F-43m ZnTe(110) on P2/c ScNbO4(110) by r2SCAN+rVV10 → work of separation 0.362 J m⁻², shortest nearest-neighbour distance across the interface 1.99 angstrom, dipole-induced potential shift at the interface 0.577 eV
Na<sub>2</sub>NHSO<sub>3</sub> (Pccn, #56) by r2SCAN meta-GGA → effective mass of holes in the c direction 10 m₀, effective hole mass parallel to b 12 m₀, m<sub>h</sub>* along a 18 m₀
Im-3m Fe(111) on P-31m InSiTe3(0001) by r2SCAN+rVV10 with HSE06 band edges (remark: this method failed a lab check: a barrier's change between two metals on one substrate) → electron injection barrier 0.231 eV, hole injection barrier 0.642 eV
Tl<sub>4</sub>MnSnF<sub>12</sub> (R-3m, #166), at 4 GPa by r2SCAN meta-GGA → largest on-site spin moment 2.743 μ_B